DFT results

At the DFT (r2SCAN) level, triclinic GaBiV₂O₈ [P1̄] shows a conventional cell volume (Z = 2) of 280.8 Å³.
According to DFT-PBEsol, monoclinic MoPdSi₂ [P2₁] has a conventional cell volume of 111.7 Å³, a number of formula units Z of 2 and a volume per atom of 13.97 Å³.
At the DFT-PBEsol level, cubic Cs₂AgIrCl₆ [Fm3̄m] shows a conventional cell volume (40 atoms) of 1016 Å³.
According to DFT-PBEsol, rhombohedral InGaZnO₄ [R3m] has a conventional cell volume (hexagonal axes) of 245.0 Å³, a number of atoms in the cell of 21 and a volume per atom of 11.67 Å³.
According to DFT (r2SCAN), Cs2Sn2Ge2O7 [P-3m1] has a conventional cell volume of 254.0 Å³ and a number of formula units Z of 1.
At the DFT-PBEsol level, orthorhombic Te₂Ta₂O₉ [Fdd2] shows a conventional cell volume of 1438 Å³, a number of atoms in the cell of 104 and a volume per atom of 13.83 Å³.
At the DFT (r2SCAN) level, orthorhombic Y₃Rh₂Ge₃ [Cmcm] shows a conventional cell volume of 640.6 Å³, a number of formula units Z of 4 and a volume per atom of 20.02 Å³.
According to GFN1-xTB (tight binding), monoclinic Ga₃YN₄ [Cm] (remark: doubtful: it relaxed to a cell whose proportions differ from the given one's by over 8%) has a conventional cell volume of 182.4 Å³ and a number of formula units Z of 2.
At the DFT (r2SCAN) level, monoclinic MgIn₂F₈ [C2/m] shows a conventional cell volume (Z = 2) of 271.7 Å³.
At the PET-OMat-S (machine-learned potential) level, monoclinic Rb₂NaGaI₄ [P2/m] shows a conventional cell volume of 349.9 Å³ and a number of formula units Z of 1.
At the DFT-PBEsol level, orthorhombic Sn₂Si₂Ge₃C [Cmm2] shows a conventional cell volume of 338.0 Å³ and a number of atoms in the cell of 16.
At the DFT (r2SCAN) level, orthorhombic BaMgSe₂ [Pmmn] shows a conventional cell volume of 231.3 Å³ and a number of atoms in the cell of 8.